Calculated properties

GeN$_{3}$Ti$_{4}$ in P6$_{3}$/mmc, hexagonal; DFT (r2SCAN); unit-cell volume (16 atoms): 177.4 Å³
Sn2GeTe4 in C2/m; HISS+SOC; unit-cell volume (Z = 2): 432.7 Å³
magnesium scandium telluride (MgSc$_{2}$Te$_{4}$) in C2/m, monoclinic; r2SCAN+rVV10; unit-cell volume (14 atoms): 402.5 Å³
indium gallium aluminum antimonide (In$_{3}$GaAlSb$_{5}$) in R3m, rhombohedral; DFT (r2SCAN); unit-cell volume (hexagonal axes): 982.9 Å³; number of formula units Z: 3; volume per atom: 32.76 Å³
intermetallic NiCu$_{2}$ in I4/mmm, tetragonal; DFT (PBE); unit-cell volume (6 atoms): 69.27 Å³; volume per atom: 11.54 Å³
V5Pd in P4/mmm; PET-OMAD-S (machine-learned potential); unit-cell volume (Z = 1): 79.34 Å³
indium gallium aluminum telluride (InGaAlTe$_{3}$) in Cm, monoclinic; r2SCAN+D3(BJ); unit-cell volume: 781.2 Å³; number of formula units Z: 4
strontium ruthenium niobium oxide (Sr$_{2}$RuNbO$_{6}$) in P4/mmm, tetragonal; MACE-MPA-0 (machine-learned potential); unit-cell volume (Z = 1): 133.3 Å³; volume per atom: 13.33 Å³